Computed values

Q: What does DFT-r2SCAN give for the compound Cu5Zn8?
A: The volume change on formation from the elements is -3.48 %, the heat of formation (ΔH_form) is -156 kJ/mol, the E(compound) − E(competing phases) is -52 kJ/mol, the tensile modulus is 192 GPa, the bulk modulus (K) is 126 GPa and the modulus of elasticity in shear is 77 GPa.

Q: What does DFT-r2SCAN give for the compound Co2Zn11?
A: The volume change on formation from the elements is -4.39 %, the heat of formation (ΔH_form) is -87.8 kJ/mol, the E(compound) − E(competing phases) is -32 kJ/mol, the tensile modulus is 149 GPa, the bulk modulus (K) is 115 GPa and the modulus of elasticity in shear is 58 GPa.